Simulation summary

PBEsol+DMFT run on Co5In (P-62m) finished: Sommerfeld coefficient = 85.80 mJ/(mol K²)
r2SCAN+rVV10, harmonic, at constant volume run on InSbTe3 (R3m) finished: harmonic vibrational heat capacity at 298 K calculated with r2SCAN = 122.5 J/(mol K)
PBEsol+DMFT run on Zr4CoPd (P4/mmm) finished: Sommerfeld coefficient = 18.900 mJ/(mol K²)
r²SCAN run on U3Cu4Ge4 (Immm) finished: energy above the hull (EAH) = 0.0 meV per atom, E_coh = 4.68 eV atom⁻¹, Fermi-level density of states = 0.45 per eV per atom, band value of the electronic specific heat coefficient = 11.7 mJ/(mol K²), mass per unit volume = 10.51 g/cm³, DFT+SOC formation energy = -0.362 eV atom⁻¹
GGA-PBEsol run on ullmannite-type IrSbS finished: lowest Γ-point phonon frequency excluding acoustic modes (imaginary reported as negative) = 105.6 cm⁻¹, mean linear expansion coefficient α at 300 K = 6.119 ppm/°C, average Grüneisen parameter at 300 K = 1.449, constant-pressure heat capacity (Cp) at 300 K = 68.22 J/(mol K), entropy at 298.15 K = 83.76 J/(mol K)
PBEsol+DMFT run on Ni3Cu (Imm2) finished: Sommerfeld coefficient = 63.56 mJ/(mol K²)
r²SCAN run on Ba3CaPt (P4_1) finished: energy above the hull (EAH) = 61 meV per atom, E_coh = 3.20 eV atom⁻¹, Fermi-level density of states = 0.77 per eV per atom, band value of the electronic specific heat coefficient = 9.05 mJ/(mol K²), mass per unit volume = 4.20 g/cm³, DFT+SOC formation energy = -0.397 eV atom⁻¹
PBEsol+DMFT run on Mo2Rh (I4/mmm) finished: Sommerfeld coefficient = 3.390 mJ/(mol K²)